Calculated properties

With r2SCAN+U, we obtain for Sr2FeZrO6 (Fm-3m) an electronic density of states at the Fermi level N(EF) of 0.13 per eV per atom.